Computed values

According to DFT-r2SCAN, Al4ScY3 in P4/mmm, tetragonal has an unscreened free-carrier plasma energy ħω_p of 3.36 eV, a smallest principal Drude plasma energy ħω_p of 2.71 eV, a lowest plasmon energy ħω_pl of 13.84 eV, a plasmonic FOM (−Re ε/Im ε) at 633 nm of 0.03, a solar absorptance α_s (opaque) of 42 % and a light transmittance τ_v of a 10 nm layer of 17 %.
According to DFT-r2SCAN, Sn3In14Mg3Y4N24 in Cm, monoclinic has a mean atomic volume of 15.1 Å³/atom.
According to DFT-PBEsol, InMnRh2 in P4/mmm, tetragonal (spin spiral, turn angle 120°) has a maximum site-projected spin moment of 3.576 μ_B, a ΔE vs. the calculation with initially parallel spins of 34.98 meV per Mn atom and a near-Fermi-level density of states (DOS, window half-width ≈ 0.4 eV) of 0.671 states/eV per atom.
At the AK13 level, Hf2FePtSb2 in I-42d shows a calculated VBM–CBM gap of 1.38 eV.
According to DFT-r2SCAN, NaLa2C3O9F in P-6m2, hexagonal (for T = 300 K) has a cubic force at classical thermal amplitudes (% of harmonic) of 13.
At the r²SCAN+rVV10 level, the (001) facet of VP4 in C2/m, monoclinic (19.5 Å thick film) shows a WF of 5.42 eV.
According to WC, RbNaLi2S2 in P4mm has a harmonic average of the effective mass of holes over crystal directions of 1.083 m0.
According to DFT-PBEsol, Al5Fe in P-62m, hexagonal has a mean atomic volume of 14.1 Å³/atom.
At the DFT-r2SCAN level, Ni8Si2B in C2/m, monoclinic shows a Si-site V_zz of 2.10 ×10²¹ V/m², an asymmetry parameter of the electric field gradient at Si of 0.02, a B-site V_zz of 0.70 ×10²¹ V/m², an asymmetry parameter of the electric field gradient at B of 0.48, a modulus of the boron nuclear quadrupole coupling e²Qq/h of 0.686 MHz and a position of the highest-frequency peak in the boron NQR spectrum of 0.356 MHz.
At the r²SCAN+U level, CoSrO3 in C2/c, monoclinic shows a hull distance of 7 meV/atom and a ρ of 5.34 g/cm³. In the lab, CoSrO3 (perovskite, Pm-3m) shows a density of 5.605 g/cm³ (from unit-cell volume).
At the DFT-r2SCAN level, Pt2PdY3 in Cmmm, orthorhombic shows a Fermi-level DOS projected onto Y 4d orbitals (per eV per Y atom) of 0.56, a Fermi-level DOS projected onto Pd 4d orbitals (per eV per Pd atom) of 0.19 and a Fermi-level DOS projected onto Pt 5d orbitals (per eV per Pt atom) of 0.20.
According to DFT-r2SCAN, ZnIr2Sc2 in Immm, orthorhombic has a G of 43.2 GPa, a Young modulus of 118 GPa, a Poisson ratio of 0.37, a ρ of 10.2 g/cm³, a bulk modulus under hydrostatic loading of 148 GPa and a universal anisotropic index of 1.0.
At the DFT-r2SCAN level, GaNd in Cmcm, orthorhombic shows a mean atoms-in-molecules (AIM) charge on Nd of 1.31 e and a mean atoms-in-molecules (AIM) charge on Ga of -1.31 e.
At the r²SCAN with HSE06 band edges level, N on O's site in Si2ON2 in Cmc21 shows a number of unpaired electrons (q = 0) of 1 and a number of unpaired electrons (q = -1) of 0.00.
At the DFT-HSE06 level, InPt2Zn in Pmm2, orthorhombic shows a mean atomic volume of 16.1 Å³/atom.
According to DFT-r2SCAN, Nb2TaSb in Ama2, orthorhombic has an elastic stiffness constant C11 of 344 GPa, an elastic stiffness constant C12 of 107 GPa, an elastic stiffness constant C13 of 107 GPa, an elastic stiffness constant C22 of 302 GPa, an elastic stiffness constant C23 of 155 GPa and an elastic stiffness constant C33 of 302 GPa.
According to DFT-r2SCAN, Y2AsO in R-3m, rhombohedral has a Fermi-level DOS projected onto Y 4d orbitals (per eV per Y atom) of 0.57, a Fermi-level DOS projected onto As 4s orbitals (per eV per As atom) of 0.004, a Fermi-level DOS projected onto As 4p orbitals (per eV per As atom) of 0.097 and a Fermi-level DOS projected onto O 2p orbitals (per eV per O atom) of 0.082.
At the r²SCAN+rVV10, with independent particles level, TaAgTe2 in P6_3mc, hexagonal shows an imaginary refractive index k of the film at 365 nm of 1.37 and a Re(ñ) of the film at 365 nm of 3.53.
According to r²SCAN+rVV10, the (0001) facet of Bi2Mg2Ba in P-3m1, trigonal (terminated by half a layer of Ba, with Bi beneath, from the bulk band edges) (remark: The ionisation energy lies outside the usual range, so it may be wrong) has a surface ionization potential (IP) of 1.72 eV.
At the DFT-r2SCAN level, a self-trapped electron in SrAl2O4 in P63 (remark: no self-trapped carrier was found) shows a polaron stabilization energy of 0.00 eV.
According to r²SCAN+rVV10, Au2Ta3Se in P4/nmm, tetragonal has a mean atomic volume of 18.1 Å³/atom.
At the DFT-r2SCAN level, ζ-Ta4C3 in R-3m, rhombohedral shows a magnetization M of 0.00 μ_B/atom.
At the DFT-r2SCAN level, HgMnPoO6 in P312 shows an electron effective mass m* of 0.35 m0.
At the DFT-r2SCAN level, BaAg2CrS4 in I222 shows an elastic stiffness constant C44 of 13.4 GPa, an elastic stiffness constant C55 of 13.5 GPa and an elastic stiffness constant C66 of 21.1 GPa.
At the r²SCAN+U level, SnMnBi2O6 in R3, rhombohedral shows a Néel temperature T_N of 3.4 K, a mean-field ordering temperature of 9.7 K and a Weiss temperature of -27 K.
According to a dielectric-dependent hybrid+SOC, the BiAl0.75Sc0.25O3–LaAl0.25Sc0.75O3 heterointerface, pseudomorphic on SrTiO3(001) (remark: this method failed a lab check: barrier for electrons) has a conduction band lineup (LaAl0.25Sc0.75O3 measured from BiAl0.75Sc0.25O3) of 2.430 eV.
At the DFT-r2SCAN level, InPd6Pa in P4/mmm, tetragonal shows a mean atoms-in-molecules (AIM) basin volume for Pa of 17.4 Å^3, a mean atoms-in-molecules (AIM) basin volume for Pd of 16.8 Å^3 and a mean atoms-in-molecules (AIM) basin volume for In of 15.6 Å^3.
According to DFT-r2SCAN, Ag2V2Te3 in P63/mmc has a ρ of 7.03 g/cm³, a decomposition energy (negative if stable) of 67 meV/atom and a cohesive energy of 3.47 eV atom⁻¹.
According to DFT-r2SCAN, SnTi3 in Pm-3m, cubic has a magnetization M of 1.00 μ_B/atom.
According to DD-RSH-CAM, a vanadium substitutional on W in WSr3N4 in Pmn2_1, orthorhombic has a donor level (+1/0) above E_v of 0.89 eV, a donor level (+1/0) below E_c of 2.92 eV, an acceptor level (0/-1) above E_v of 1.78 eV and an acceptor level (0/-1) below E_c of 2.03 eV.
According to r²SCAN+rVV10, PaCl4 in I41/amd has a hull distance of 0.0 meV/atom, a cohesive energy of 4.72 eV atom⁻¹, a ρ of 4.71 g/cm³ and a formation energy per atom including spin-orbit coupling of -2.291 eV atom⁻¹. When it is measured, the density is 4.72 g/cm³ (298 K) and the formation enthalpy is -1043.1 kJ/mol (298 K).
According to r²SCAN+rVV10, the copper gallium diselenide (101) [I-42d]/lead sulfide (110) [Fm-3m] interface has an ideal work of separation of 0.686 J/m², a minimum distance across the interface d_min of 2.28 Å and an interfacial dipole shift of 1.10 eV.